First-principles data

At the DFT-r2SCAN level, NaCuMnSe2 (Cm) shows a volume of the unit cell of 207.2 Å³ and a number of atoms in the cell of 10.
At the r2SCAN+rVV10 level, NiIrSb6 (C2/m) shows a volume of the unit cell (Z = 4) of 786.6 Å³ and a volume per atom of 24.58 Å³.
At the r2SCAN+rVV10 level, PtSBr2 (P21/m) shows a unit cell volume (8 atoms) of 198.4 Å³.
According to SevenNet-l3i5 (machine-learned potential), Hf3Mn2Pd (P4/mmm) has a unit-cell volume of 100.8 Å³ and a number of formula units Z of 1.
According to MACE-MPA-0 (machine-learned potential), Zr2FeRh (P4/mmm) has a unit cell volume (4 atoms) of 67.63 Å³.
At the r2SCAN+D4 level, 2H beta-gallium selenide shows a cell volume V of 197.6 Å³ and a number of formula units Z of 4.
According to PET-OMat-S (machine-learned potential), La4PdPS2 (P2/m) has a volume of the unit cell (8 atoms) of 214.1 Å³.
According to DFT-HSE06, CdSbAs (P3m1) has a conventional cell volume of 75.20 Å³ and a number of atoms in the cell of 3.
According to MS1, La2PdCu (Amm2) has a conventional cell volume of 200.9 Å³ and a number of formula units Z of 2.
According to rev-vdW-DF2, Ti2MnPt2CuSn2 (P-4m2) has a volume of the conventional unit cell (Z = 1) of 127.1 Å³.
At the DFT-r2SCAN level, Au2In2SnSb (Pmm2) shows a unit-cell volume (12 atoms) of 297.8 Å³.
At the DFT-r2SCAN level, La3AgAl (C2/m) shows a unit cell volume of 586.4 Å³ and a number of formula units Z of 4.
At the PET-OMat-S (machine-learned potential) level, GdIr3 (R-3m) shows a unit cell volume (hexagonal axes, 36 atoms) of 647.8 Å³ and a volume per atom of 17.99 Å³.
According to DFT-r2SCAN, Ti3Nb2Ge3 (P3) has a unit cell volume of 261.3 Å³ and a number of formula units Z of 2.
According to DFT-r2SCAN, TaVCo2 (P4/mmm) has a cell volume V (4 atoms) of 53.24 Å³.
At the DFT-r2SCAN level, Hg2ZnSe3 (P-3m1) shows a unit cell volume (Z = 1) of 132.2 Å³.